Computed values

monoclinic TaSe₃(001)/ferroelectric orthorhombic HfO₂(100) junction, fit 2 / r2SCAN+rVV10 / shortest distance across the interface 2.52 Å / interface dipole Δ 0.212 eV
CsRbHfTe₃ (C2/c, #15) / r2SCAN+rVV10 / E_above_hull 39 meV atom⁻¹ / atomisation energy per atom 3.80 eV per atom / density ρ 5.15 g/cm^3 / formation enthalpy with spin-orbit coupling -1.162 eV per atom